First-principles data

Task: estimate the r²SCAN result for monoclinic CaTe2O5 (space group C2/c, No. 15).
Answer: orientationally averaged effective hole mass (harmonic average) 1.821 m₀

Task: estimate the optB88-vdW result for tetragonal ordered Cs0.5Na0.5Br (space group P4/nmm, No. 129) (+1.5% biaxial strain in the (001) plane) (remark: doubtful).
Answer: orientationally averaged effective hole mass (harmonic average) 1.425 m₀

Q: What does r2SCAN+rVV10 give for In4Al4Se3S5 (space group Pm)?
A: The orientationally averaged effective hole mass (harmonic average) is 0.623 m₀ and the enthalpy of mixing ΔH_mix from the Pnma end members InAlS2 and InAlSe2 is 13.05 meV atom⁻¹.

Task: estimate the PBEsol+D3 result for Mg3Zn3SeO5 (space group R32).
Answer: orientationally averaged effective hole mass (harmonic average) 0.760 m₀

Q: What does r2SCAN+D3(BJ) give for monoclinic C18H8N4O2 (space group C2/m, No. 12) (-2% uniaxial strain along [100]) (remark: doubtful)?
A: The orientationally averaged effective hole mass (harmonic average) is 1.903 m₀.

As measured, unstrained CdIn2S4 (Fd-3m) has a hole mass of 0.3 m_e.
Q: What does LDA give for CdIn2S4 (space group I-4) (on the lattice of CdGa2S4)?
A: The orientationally averaged effective hole mass (harmonic average) is 0.273 m₀.

Task: estimate the PBEsol result for Mg2Hg3ZnS6 (space group P3m1).
Answer: orientationally averaged effective hole mass (harmonic average) 0.267 m₀, isotropic shear modulus μ (Hill approximation) 17.47 GPa, VRH-averaged elastic modulus E 47.83 GPa, C11 84.16 GPa and C12 51.21 GPa

Q: What does r2SCAN+D3(BJ) give for rhombohedral Zn6SeTe5 (space group R3, No. 146)?
A: The orientationally averaged effective hole mass (harmonic average) is 0.284 m₀.

Q: What does TASK give for trigonal Nb3TeI7 (space group P3m1, No. 156) (remark: doubtful)?
A: The orientationally averaged effective hole mass (harmonic average) is 2.111 m₀.

Task: estimate the rVV10 result for triclinic C22H8S6 (space group P-1, No. 2).
Answer: orientationally averaged effective hole mass (harmonic average) 4.500 m₀

Task: estimate the PBEsol result for cubic Mg6TiO8 (space group Fm-3m, No. 225).
Answer: orientationally averaged effective hole mass (harmonic average) 1.971 m₀

Q: What does r2SCAN+D3(BJ) give for rhombohedral As2S2Se (space group R-3m, No. 166) (+1.5% biaxial strain in the (0001) plane, other dimensions held)?
A: The orientationally averaged effective hole mass (harmonic average) is 0.523 m₀, the energy difference ΔE with respect to the unstrained lattice is 4.499 meV atom⁻¹ and the average of the two in-plane principal stresses (tension taken as positive) is 2.284 GPa.

Q: What does PBEsol give for orthorhombic NaB6C (space group Amm2, No. 38) (+1% biaxial strain in the (001) plane) (remark: doubtful)?
A: The orientationally averaged effective hole mass (harmonic average) is 0.609 m₀.

Experimentally, SiC (F-43m) has a hole mass of 0.45 m_e (3C).
Q: What does PBEsol give for 3C-SiC (space group F-43m)?
A: The orientationally averaged effective hole mass (harmonic average) is 0.492 m₀.

Q: What does mBJ give for tetragonal CuAl3As2S2 (space group P-4m2, No. 115)?
A: The orientationally averaged effective hole mass (harmonic average) is 0.890 m₀.

Q: What does HSE06 give for rhombohedral InTlF6 (space group R-3, No. 148) (remark: doubtful)?
A: The orientationally averaged effective hole mass (harmonic average) is 1.906 m₀.

Task: estimate the rev-vdW-DF2 result for monoclinic C12H6N2O2S2 (space group P21/c, No. 14) (at 2 GPa) (remark: doubtful).
Answer: orientationally averaged effective hole mass (harmonic average) 5.712 m₀

Task: estimate the r²SCAN result for rhombohedral CaMgC2N4 (space group R-3m, No. 166).
Answer: orientationally averaged effective hole mass (harmonic average) 1.108 m₀, isotropic shear modulus μ (Hill approximation) 21.94 GPa, VRH-averaged elastic modulus E 60.82 GPa, C11 115.1 GPa and C12 47.03 GPa

Q: What does r2SCAN+D3(BJ) give for orthorhombic C7BrF4N (space group Pna21, No. 33) (at 2 GPa)?
A: The orientationally averaged effective hole mass (harmonic average) is 2.368 m₀.

Q: What does r²SCAN give for rhombohedral Mg2ScTaO6 (space group R3, No. 146)?
A: The orientationally averaged effective hole mass (harmonic average) is 2.121 m₀, the isotropic shear modulus μ (Hill approximation) is 95.60 GPa, the VRH-averaged elastic modulus E is 242.7 GPa, the C11 is 316.5 GPa and the C12 is 127.9 GPa.

Q: What does AK13 give for orthorhombic ordered Mg0.75Hg0.25S (space group Cmmm, No. 65) (remark: doubtful)?
A: The orientationally averaged effective hole mass (harmonic average) is 0.615 m₀.

Task: estimate the r2SCAN+SOC result for monoclinic Mo3Se2S2Te2 (space group Cm, No. 8) (at 3 GPa).
Answer: orientationally averaged effective hole mass (harmonic average) 0.848 m₀

Task: estimate the PBEsol result for orthorhombic Bi2S2Se (space group Immm, No. 71).
Answer: orientationally averaged effective hole mass (harmonic average) 0.222 m₀, isotropic shear modulus μ (Hill approximation) 13.01 GPa, VRH-averaged elastic modulus E 35.23 GPa, Poisson's ratio (Voigt–Reuss–Hill average) 0.354 and longitudinal wave velocity of the polycrystalline aggregate 3.015 km s⁻¹

Q: What does r²SCAN give for rhombohedral Pb2Cd3S3Se2 (space group R3m, No. 160)?
A: The orientationally averaged effective hole mass (harmonic average) is 0.435 m₀.